Formula & Space group & Functional & Result \\
\hline
cubic Laves phase Al2Y & - & LDA & elastic constant C33 190 GPa; elastic constant C44 61.8 GPa; elastic constant C66 61.8 GPa \\
AmFr2I6Li & Fm-3m & HSE & theoretical smallest valence-to-conduction band separation at the same k-point 1.64 eV \\